Computed values

Compound	Symmetry	System	Theory	Result
monoclinic Ti2O(PO4)2	#12	600 K	DFT (r2SCAN)	intragranular κ_lat along the a axis (grain size 100 nm) 2.1 W/(m·K); b-axis κ_ph within one 100 nm crystallite 3.7 W/(m·K); single-grain lattice thermal conductivity κ_l (c axis, 100 nm grain) 1.7 W/(m·K)
rhombohedral Pd4PtSn10	#166	-	DFT (r2SCAN)	interband part of Im ε(ω) at a photon energy of 3 eV 12; interband part of Im ε(ω) at a photon energy of 5 eV 6.9
Cd5TeS4	I-4m2	S vacancy, site 4f at 0 0.5 0.64, in the growth that favours it most	r2SCAN+rVV10 with HSE06 band edges	defect formation energy at the valence band maximum (q = +2) 0.26 eV; defect formation energy at the valence band maximum (q = +1) 1.28 eV; defect formation energy at the valence band maximum (q = 0) 1.29 eV; defect formation energy at the valence band maximum (q = -1) 2.94 eV; defect formation energy at the valence band maximum (q = -2) 4.63 eV
ZrSe2 (0001) (P-3m1) grown on MoO3 (100) (Pnma)	-	-	r2SCAN+rVV10 with HSE06 band edges	valence-band edge of the film above that of the substrate 3.01 eV; conduction-band edge of the film above that of the substrate 0.656 eV
Pd3S2	R32	-	DFT (r2SCAN)	Pd-projected mean phonon frequency 132 cm^-1; S-projected mean phonon frequency 245 cm^-1
Co2PaUO8	I-4m2	-	r2SCAN+U	effective density of states in the valence band at 300 K 6.8e+19 per cm³; separation of the two highest valence bands in the VBM spin channel 0.44 eV; depth of the opposite-spin valence-band top below the VBM 0.19 eV
cubic NaBa4B3N6	#229	-	DFT (r2SCAN)	Na RMS displacement per axis at 0 K 0.068 Å; Ba RMS displacement per axis at 0 K 0.041 Å; B RMS displacement per axis at 0 K 0.062 Å; N RMS displacement per axis at 0 K 0.069 Å
tetragonal YRhPdSi2	#119	-	DFT (r2SCAN)	bulk modulus 151 GPa